| formula | space group | system | theory | Néel temperature by linear response [K] | lab value |
|---|---|---|---|---|---|
| SrLaCuCoO5 | Pmm2, No. 25 | transition: Néel | PBE+U linear response, Monte Carlo | 594 | - |
| BaMnZnP2 | I-4m2, No. 119 | - | r2SCAN linear response, Monte Carlo | 349 | - |
| MnO | Pbca | transition: Néel | PBE+U linear response, Monte Carlo | 298 | MnO (Fm-3m): Néel temperature 120 K (powder, approximate, polarized neutron diffraction) |
| Rb2Cr3S4 | Cm, No. 8 | transition: Néel | r2SCAN linear response, Monte Carlo | 189 | - |
| cobaltic fluoride | P4/mbm, No. 127 | - | r2SCAN linear response, Monte Carlo | 559 | CoF3 (perovskite): Néel temperature 460 K |
| RbFeTe2 | F222, No. 22 | transition: Néel | r2SCAN+U linear response, Monte Carlo | 394 | - |
| SrFe2S4 | I422, No. 97 | - | r2SCAN linear response, Monte Carlo | 595 | - |
| Ba3Co3O8 | P21, No. 4 | transition: Néel | r2SCAN+U linear response, Monte Carlo | 400 | - |
| LaAc3Fe4O12 | C2/m, No. 12 | - | r2SCAN linear response, Monte Carlo | 694 | - |
| LuMn2Te5 | P4/nmm, No. 129 | transition: Néel | PBE+U linear response, Monte Carlo | 257 | - |
| K2CoPdF6 | P4/m, No. 83 | - | r2SCAN linear response, Monte Carlo | 442 | - |
| Fe3NiAs4 | P21/m, No. 11 | transition: Néel | r2SCAN linear response, Monte Carlo | 769 | - |
| Rb2CoPdF6 | P4/mmm | - | r2SCAN linear response, Monte Carlo | 447 | - |
| lithium iron dioxide | I-42d, No. 122 | transition: Néel | r2SCAN linear response, Monte Carlo | 969 | LiFeO2 (γ (Q_I), tetragonal, ordered, I41/amd): Néel temperature 315 K |
| LiTl2FeCl6 | P4/mbm | transition: Néel | r2SCAN linear response, Monte Carlo | 225 | - |
| ThFeSi | I41md, No. 109 | transition: Néel | PBE linear response, Monte Carlo | 130 | - |
| Rb2NiPtF6 | P4/mmm, No. 123 | - | r2SCAN linear response, Monte Carlo | 510 | - |
| VReF6 | P4/mmm, No. 123 | transition: Néel | PBE+U linear response, Monte Carlo | 450 | - |
| CuMg2O2Cl2 | I4/mmm, No. 139 | - | r2SCAN linear response, Monte Carlo | 285 | - |
| Ba2Ag2NiO2S2 | I4/mmm | - | r2SCAN linear response, Monte Carlo | 137 | - |
| Ba3Ir2O9 | R-3m, No. 166 | transition: Néel | r2SCAN linear response, Monte Carlo | 174 | - |
| Li2ReO3 | C2/m | - | r2SCAN linear response, Monte Carlo | 162 | - |
| KNiFeF6 | P4mm, No. 99 | - | r2SCAN linear response, Monte Carlo | 324 | - |
| Cs2NiMnCl6 | P4/mmm, No. 123 | - | r2SCAN linear response, Monte Carlo | 266 | - |